Computed values

Mg8InGa2 (P-1) by r2SCAN -> Ga quadrupolar coupling magnitude 8.28 MHz, position of the highest-frequency peak in the gallium NQR spectrum 4.19 MHz
Sc2Ti2C3 (C2/m, #12) by r2SCAN -> Ti quadrupolar coupling magnitude 30.3 MHz, position of the highest-frequency peak in the titanium NQR spectrum 6.49 MHz
Sr2ScTeO6 (R-3, #148) by r2SCAN -> O quadrupolar coupling magnitude 4.89 MHz, position of the highest-frequency peak in the oxygen NQR spectrum 1.46 MHz
CrMnCo2 (P4/mmm, #123) by r2SCAN -> Mn quadrupolar coupling magnitude 7.23 MHz, position of the highest-frequency peak in the manganese NQR spectrum 2.17 MHz, electric field gradient (EFG) V_zz at cobalt nuclei 0.93 ×10²¹ V/m², EFG asymmetry parameter η at the Co site 0.70, Co quadrupolar coupling magnitude 9.43 MHz, position of the highest-frequency peak in the cobalt NQR spectrum 1.91 MHz
Sr2CaPd4In3 (P-4m2, #115) by r2SCAN -> Ca quadrupolar coupling magnitude 2.96 MHz, position of the highest-frequency peak in the calcium NQR spectrum 0.635 MHz
KLaMnTe3 (Cmcm, #63) by r2SCAN+rVV10 -> La quadrupolar coupling magnitude 27.4 MHz, position of the highest-frequency peak in the lanthanum NQR spectrum 5.86 MHz, electric field gradient (EFG) V_zz at manganese nuclei -2.51 ×10²¹ V/m², EFG asymmetry parameter η at the Mn site 0.10, Mn quadrupolar coupling magnitude 20.1 MHz, position of the highest-frequency peak in the manganese NQR spectrum 6.01 MHz
L12 MnZn3 (Pm-3m) by r2SCAN -> Zn quadrupolar coupling magnitude 9.47 MHz, position of the highest-frequency peak in the zinc NQR spectrum 2.84 MHz
Ti2Ge (I4/mcm, #140) by r2SCAN -> Ge quadrupolar coupling magnitude 57.5 MHz, position of the highest-frequency peak in the germanium NQR spectrum 9.59 MHz
Y(SeO3)Br (Pnma, #62) by r2SCAN -> Br quadrupolar coupling magnitude 84.9 MHz, position of the highest-frequency peak in the bromine NQR spectrum 43.2 MHz
K4OI2 (I4/mmm, #139) by r2SCAN+rVV10 -> I quadrupolar coupling magnitude 32.3 MHz, position of the highest-frequency peak in the iodine NQR spectrum 9.68 MHz
Ba4CoTi2O10 (Cmce, #64) by r2SCAN+U -> Ti quadrupolar coupling magnitude 2.89 MHz, position of the highest-frequency peak in the titanium NQR spectrum 0.577 MHz
CsRbHfSe3 (C2/c, #15) by r2SCAN+rVV10 -> Rb quadrupolar coupling magnitude 11.0 MHz, position of the highest-frequency peak in the rubidium NQR spectrum 6.24 MHz, electric field gradient (EFG) V_zz at hafnium nuclei -10.9 ×10²¹ V/m², EFG asymmetry parameter η at the Hf site 0.54, Hf quadrupolar coupling magnitude 889 MHz, position of the highest-frequency peak in the hafnium NQR spectrum 185 MHz
RbLiYCl5 (C2/c, #15) by r2SCAN+rVV10 -> Li quadrupolar coupling magnitude 0.033 MHz, position of the highest-frequency peak in the lithium NQR spectrum 0.019 MHz, electric field gradient (EFG) V_zz at yttrium nuclei 2.82 ×10²¹ V/m², EFG asymmetry parameter η at the Y site 0.37
Sr4MgPd (C2/c, #15) by r2SCAN -> Pd quadrupolar coupling magnitude 101 MHz, position of the highest-frequency peak in the palladium NQR spectrum 27.9 MHz
Au4InAl (C2/m, #12) by r2SCAN -> Al quadrupolar coupling magnitude 7.36 MHz, position of the highest-frequency peak in the aluminum NQR spectrum 2.20 MHz
SrCaCoF6 (P-31c, #163) by r2SCAN+U -> Ca quadrupolar coupling magnitude 2.54 MHz, position of the highest-frequency peak in the calcium NQR spectrum 0.545 MHz, electric field gradient (EFG) V_zz at cobalt nuclei 9.65 ×10²¹ V/m², EFG asymmetry parameter η at the Co site 0.00, Co quadrupolar coupling magnitude 98.0 MHz, position of the highest-frequency peak in the cobalt NQR spectrum 21.0 MHz
CuInGeS4 (I-4, #82) by r2SCAN -> In quadrupolar coupling magnitude 32.3 MHz, position of the highest-frequency peak in the indium NQR spectrum 5.38 MHz, electric field gradient (EFG) V_zz at germanium nuclei 0.55 ×10²¹ V/m², EFG asymmetry parameter η at the Ge site 0.00, Ge quadrupolar coupling magnitude 2.58 MHz, position of the highest-frequency peak in the germanium NQR spectrum 0.431 MHz
Ga2Al2GeO8 (C2/m, #12) by r2SCAN -> Al quadrupolar coupling magnitude 3.17 MHz, position of the highest-frequency peak in the aluminum NQR spectrum 0.853 MHz, electric field gradient (EFG) V_zz at germanium nuclei -8.27 ×10²¹ V/m², EFG asymmetry parameter η at the Ge site 0.46, Ge quadrupolar coupling magnitude 39.2 MHz, position of the highest-frequency peak in the germanium NQR spectrum 6.42 MHz
HfZrCo (Fddd, #70) by r2SCAN -> Zr quadrupolar coupling magnitude 31.0 MHz, position of the highest-frequency peak in the zirconium NQR spectrum 8.56 MHz, electric field gradient (EFG) V_zz at cobalt nuclei -3.41 ×10²¹ V/m², EFG asymmetry parameter η at the Co site 0.53, Co quadrupolar coupling magnitude 34.6 MHz, position of the highest-frequency peak in the cobalt NQR spectrum 7.21 MHz
CaPdCu2Ga4 (R-3m, #166) by r2SCAN -> Pd quadrupolar coupling magnitude 45.0 MHz, position of the highest-frequency peak in the palladium NQR spectrum 13.5 MHz, electric field gradient (EFG) V_zz at copper nuclei 0.22 ×10²¹ V/m², EFG asymmetry parameter η at the Cu site 0.00, Cu quadrupolar coupling magnitude 1.18 MHz, position of the highest-frequency peak in the copper NQR spectrum 0.592 MHz
Ti2Ta2In (I4/mmm, #139) by r2SCAN -> Ta quadrupolar coupling magnitude 1064 MHz, position of the highest-frequency peak in the tantalum NQR spectrum 228 MHz, electric field gradient (EFG) V_zz at indium nuclei -7.24 ×10²¹ V/m², EFG asymmetry parameter η at the In site 0.00, In quadrupolar coupling magnitude 135 MHz, position of the highest-frequency peak in the indium NQR spectrum 22.5 MHz
La2Ni3ZnSn4 (P-4m2) by r2SCAN -> Zn quadrupolar coupling magnitude 7.38 MHz, position of the highest-frequency peak in the zinc NQR spectrum 2.21 MHz
C28H38Cl2Cu2N2P2PtS2 (P-1) by r2SCAN+rVV10 -> S quadrupolar coupling magnitude 38.5 MHz, position of the highest-frequency peak in the sulfur NQR spectrum 21.1 MHz, electric field gradient (EFG) V_zz at chlorine nuclei -6.88 ×10²¹ V/m², EFG asymmetry parameter η at the Cl site 0.15, Cl quadrupolar coupling magnitude 13.6 MHz, position of the highest-frequency peak in the chlorine NQR spectrum 6.82 MHz
SrCuBiSb (P4/nmm, #129) by r2SCAN+rVV10 -> Cu quadrupolar coupling magnitude 2.15 MHz, position of the highest-frequency peak in the copper NQR spectrum 1.08 MHz, electric field gradient (EFG) V_zz at bismuth nuclei -83.7 ×10²¹ V/m², EFG asymmetry parameter η at the Bi site 0.00, Bi quadrupolar coupling magnitude 854 MHz, position of the highest-frequency peak in the bismuth NQR spectrum 142 MHz